DFT results

formula, symmetry, functional, remark, total spin moment [μB/formula unit]
CaBaSiO₄, "Pnma, no. 62", r2SCAN, -, 0.00
V₄Bi₂O₁₃, "Cmc2₁, no. 36", r2SCAN+rVV10, -, 0.00
Sn₂RuCa, "Cmcm, no. 63", r2SCAN, -, 0.00
Mn₃Na₂SbO₈, "P31c, no. 159", PBE+U, another spin order may be lower, 12.00
Sn₃Cd₂S₄, "R3̄m, no. 166", r2SCAN, -, 0.00
double perovskite InNaCs₂Cl₆, -, r2SCAN+rVV10, -, 0.00
AlCrF₆, "Fm3̄m, no. 225", SCAN, other calculations of this phase find no net moment, 3.00
ZrGeO₃, "C2/c, no. 15", r2SCAN, -, 0.00